Nb2Pd3Se8 (space group Pbam, no. 55) was studied in r2SCAN shifted to the HSE06 gap, where its refractive index at 589 nm (along a) equals 3.91, its refractive index at 589 nm (along b) equals 3.66 and its refractive index at 589 nm (along c) equals 4.04.
Within r2SCAN shifted to the HSE06 gap, NaMg3AlMo5O20 (space group P-1, no. 2) is found to have a refractive index at 589 nm (at 34° from b) of 1.95, a refractive index at 589 nm (at 34° from c) of 1.96 and a refractive index at 589 nm (at 29° from a) of 1.98.
Ra3HgNb2O9 (space group P-3m1) was studied in r2SCAN shifted to the HSE06 gap, where its refractive index at 589 nm (across c) equals 2.23 and its refractive index at 589 nm (along c) equals 2.21.
Cs2US2Cl4 (space group C2/m) was studied in r2SCAN shifted to the HSE06 gap + spin-orbit coupling, where its refractive index at 589 nm (at 32° from c) equals 1.92, its refractive index at 589 nm (along b) equals 1.93 and its refractive index at 589 nm (at 32° from a) equals 2.28.
Na4BiH (space group C2/m, no. 12) was studied in r2SCAN+rVV10 shifted to the HSE06 gap, where its refractive index at 589 nm (at 23° from c) equals 3.26, its refractive index at 589 nm (at 11° from a) equals 3.41 and its refractive index at 589 nm (along b) equals 3.72.
NaAuUTe3 (space group Cmcm) was studied in r2SCAN+rVV10 shifted to the HSE06 gap, where its refractive index at 589 nm (along a) equals 3.70, its refractive index at 589 nm (along b) equals 3.50 and its refractive index at 589 nm (along c) equals 3.07.
CsCu5S3 (space group Pmma, no. 51) was studied in r2SCAN shifted to the HSE06 gap, where its refractive index at 589 nm (along a) equals 3.46, its refractive index at 589 nm (along b) equals 3.56 and its refractive index at 589 nm (along c) equals 2.69.
Within r2SCAN+U shifted to the HSE06 gap, Sr2MnTaO6 (space group C2/m) is found to have a refractive index at 589 nm (along b) of 2.22, a refractive index at 589 nm (at 41° from a) of 2.22 and a refractive index at 589 nm (at 21° from c) of 2.31.
Within r2SCAN+rVV10 shifted to the HSE06 gap, Cs2CeAc2S6 (space group C2/m, no. 12) is found to have a refractive index at 589 nm (perpendicular to the ab plane) of 2.07, a refractive index at 589 nm (along a) of 2.28 and a refractive index at 589 nm (along b) of 2.29.
Ba4Te3Br2 (space group C2/m, no. 12) was studied in r2SCAN+rVV10 shifted to the HSE06 gap, where its refractive index at 589 nm (at 60° from c) equals 2.12, its refractive index at 589 nm (at 24° from a) equals 2.22 and its refractive index at 589 nm (along b) equals 2.23.
KAuI3 (space group P2_1/c, no. 14) was studied in r2SCAN+rVV10 shifted to the HSE06 gap, where its refractive index at 589 nm (nearly perpendicular to the ab plane) equals 1.12, its refractive index at 589 nm (along b) equals 2.38 and its refractive index at 589 nm (at 6° from a) equals 2.51.
La2NICl2 (space group C2/m) was studied in r2SCAN+rVV10 shifted to the HSE06 gap, where its refractive index at 589 nm (at 11° from a) equals 2.15, its refractive index at 589 nm (at 38° from c) equals 2.23 and its refractive index at 589 nm (along b) equals 2.23.
Sr3Ga2As4 (space group C2/c, no. 15) was studied in r2SCAN+rVV10 shifted to the HSE06 gap, where its refractive index at 589 nm (at 45° from a) equals 3.55, its refractive index at 589 nm (at 44° from c) equals 3.73 and its refractive index at 589 nm (along b) equals 3.82.
Within r2SCAN+rVV10 shifted to the HSE06 gap, Cs2HfBr4Cl2 (space group C2/m, no. 12) is found to have a refractive index at 589 nm (at 43° from a) of 1.87, a refractive index at 589 nm (at 42° from c) of 1.91 and a refractive index at 589 nm (along b) of 1.92.
C18H14Cl2OTi (space group P-1, no. 2) was studied in r2SCAN+rVV10 shifted to the HSE06 gap, where its refractive index at 589 nm (at 15° from a) equals 1.83, its refractive index at 589 nm (at 29° from c) equals 1.94 and its refractive index at 589 nm (at 32° from b) equals 2.01.
Ca2BrClF2 (space group P4mm) was studied in r2SCAN+rVV10 shifted to the HSE06 gap, where its refractive index at 589 nm (across c) equals 1.78 and its refractive index at 589 nm (along c) equals 1.74.
Within r2SCAN shifted to the HSE06 gap, Rb3CdPu2O9 (space group Cm) is found to have a refractive index at 589 nm (at 21° from a) of 2.32, a refractive index at 589 nm (along b) of 2.41 and a refractive index at 589 nm (at 22° from c) of 2.43.
Li5MnCl8 (space group Cmmm, no. 65) was studied in r2SCAN+U shifted to the HSE06 gap, where its refractive index at 589 nm (along a) equals 1.93, its refractive index at 589 nm (along b) equals 1.74 and its refractive index at 589 nm (along c) equals 1.97.
Within r2SCAN+rVV10 shifted to the HSE06 gap, TlPb2Br5 (space group I4/mcm, no. 140) is found to have a refractive index at 589 nm (across c) of 2.52 and a refractive index at 589 nm (along c) of 2.45.
Within r2SCAN shifted to the HSE06 gap, La2Sb2O7 (space group P1, no. 1) is found to have a refractive index at 589 nm (at 31° from b) of 2.07, a refractive index at 589 nm (at 26° from c) of 2.11 and a refractive index at 589 nm (at 29° from a) of 2.12.
Sr2CeMnO6 (space group P2_1/c, no. 14) was studied in r2SCAN+U shifted to the HSE06 gap, where its refractive index at 589 nm (along b) equals 2.33, its refractive index at 589 nm (at 9° from c) equals 2.33 and its refractive index at 589 nm (nearly perpendicular to the bc plane) equals 2.34.
RaLa2Cr2TiO9 (space group Cmmm) was studied in r2SCAN+U shifted to the HSE06 gap, where its refractive index at 589 nm (along a) equals 2.33, its refractive index at 589 nm (along b) equals 2.36 and its refractive index at 589 nm (along c) equals 2.32.
Within r2SCAN shifted to the HSE06 gap, SrCa2TeO6 (space group P2_1/c, no. 14) is found to have a refractive index at 589 nm (nearly perpendicular to the ab plane) of 1.82, a refractive index at 589 nm (at 6° from a) of 1.84 and a refractive index at 589 nm (along b) of 1.84.
AlSiS (space group R-3m, no. 166) was studied in r2SCAN+rVV10 shifted to the HSE06 gap, where its refractive index at 589 nm (across c) equals 2.91 and its refractive index at 589 nm (along c) equals 2.82.